Computed values

At the LDA (VWN) level, tetragonal bismuth oxytelluride (Bi₂O₂Te) in I4/mmm ((110) in-plane biaxial strain of +0.8%) shows a theoretical band gap of 0.00 eV.
At the r2SCAN with HSE06 band edges level, the V₃Pd/a-ZrO₂ interface (remark: a learned potential made the glass; doubtful) shows a hole barrier of 3.86 eV.
According to r2SCAN+U, BaCuFeF7 in Cc has a hole mass (along c) of 20 m_e.
According to r2SCAN+D3(BJ)-ATM, B8 magnesium telluride ((0001) in-plane biaxial strain of +1.5%, no out-of-plane cell relaxation) has a lowest optical phonon at the zone centre (negative if imaginary) of 91.91 cm⁻¹, a mean electronic relative permittivity of 7.599, a long-wavelength refractive index (mean over directions) of 2.757 and a birefringence (extraordinary less ordinary index) of 0.001.
At the r2SCAN meta-GGA level, triclinic Mg₄Pd₉Al₂₄ in P-1 shows a nearest neighbours (Pd–Al) of 2.50 Å and a nearest neighbours (Mg–Al) of 2.94 Å.
According to HSE06 hybrid DFT, a vacant As site in rhombohedral CdGaAsS in R3m (remark: further charges may be stable) has a transition level above valence band (+3/+1) of 0.55 eV, a transition level below conduction band (+3/+1) of 0.84 eV, a transition level above valence band (+1/0) of 1.07 eV, a transition level below conduction band (+1/0) of 0.32 eV, a transition level above valence band (0/-1) of 1.23 eV and a transition level below conduction band (0/-1) of 0.16 eV.
At the PET-MAD-S 1.6+D3(BJ) (machine-learned potential) level, rhombohedral RbCuF₆ in R-3 shows a volume of 14.5 Å³/atom.
According to r2SCAN+U+rVV10, monoclinic CH₁₀Cl₃MnNO₂ in P2₁/c has a volume of 10.9 Å³/atom.